First-principles data

## CoAl (space group P-6m2, no. 187)
GGA-PBEsol results
unit-cell volume (2 atoms): 23.94 Å³

## Cs3In4Ga5 (space group I-4m2)
r²SCAN results
unit-cell volume: 719.5 Å³
number of atoms in the cell: 24
volume per atom: 29.98 Å³

## Ba2ZrSTe2Se (space group Immm, no. 71)
r²SCAN results
unit-cell volume (14 atoms): 463.7 Å³

## Au2ClBr (space group P4/mmm)
PET-OMAD-S (machine-learned potential) results
unit-cell volume: 78.17 Å³
number of formula units Z: 1

## In4PAs3 (space group R-3m, no. 166)
r²SCAN results
unit-cell volume (hexagonal axes): 537.2 Å³
number of atoms in the cell: 24

## Lu6Mn15Fe8 (space group Fm-3m, no. 225)
GGA-PBE results
unit-cell volume: 1626 Å³
number of atoms in the cell: 116

## Ca3ZnO (space group Pm-3m, no. 221)
DFT-LDA results
unit-cell volume: 103.1 Å³
number of formula units Z: 1

## Rb2PbO3 (space group Cmc21, no. 36)
GGA-PBE results
unit-cell volume: 514.6 Å³
number of atoms in the cell: 24
volume per atom: 21.44 Å³